First-principles data

At the r2SCAN+U and HSE06 level, orthorhombic dysprosium ferrite shows a position of the strongest infrared absorption band of 319 cm-1, an intensity of the strongest IR band of 963 km/mol, a total IR intensity of 4948 km/mol and a highest polar longitudinal optical phonon frequency of 666 cm-1.
According to PBEsol+U, AuCrS2 (R-3m) has a position of the strongest infrared absorption band of 367 cm-1, an intensity of the strongest IR band of 336 km/mol, a total IR intensity of 368 km/mol and a highest polar longitudinal optical phonon frequency of 435 cm-1.
At the r2SCAN+U and HSE06 level, Rb₃CoNO₃Cl₄ (Pnma) shows a position of the strongest infrared absorption band of 1408 cm-1, an intensity of the strongest IR band of 832 km/mol, a total IR intensity of 2477 km/mol and a highest polar longitudinal optical phonon frequency of 1429 cm-1.
At the r2SCAN+U and HSE06 level, Ag2CuMnO4 (P2/m) shows a position of the strongest infrared absorption band of 469 cm-1, an intensity of the strongest IR band of 1474 km/mol, a total IR intensity of 4882 km/mol and a highest polar longitudinal optical phonon frequency of 712 cm-1.
According to r²SCAN, cadmium(II) sulfate (CdSO₄) (Cmcm) has a position of the strongest infrared absorption band of 1001 cm-1, an intensity of the strongest IR band of 1287 km/mol, a total IR intensity of 3842 km/mol and a highest polar longitudinal optical phonon frequency of 1248 cm-1.
At the r2SCAN+U and HSE06 level, SnMnLaSrO₆ (P1) shows a position of the strongest infrared absorption band of 271 cm-1, an intensity of the strongest IR band of 898 km/mol, a total IR intensity of 8774 km/mol and a highest polar longitudinal optical phonon frequency of 720 cm-1.
At the r²SCAN level, Na3BiMg2O6 (C2/m) shows a position of the strongest infrared absorption band of 353 cm-1, an intensity of the strongest IR band of 1612 km/mol, a total IR intensity of 5501 km/mol and a highest polar longitudinal optical phonon frequency of 617 cm-1.
According to r2SCAN+rVV10 and r2SCAN, MgSrBaP₂ (Cmc2₁) has a position of the strongest infrared absorption band of 230 cm-1, an intensity of the strongest IR band of 451 km/mol, a total IR intensity of 2572 km/mol and a highest polar longitudinal optical phonon frequency of 357 cm-1.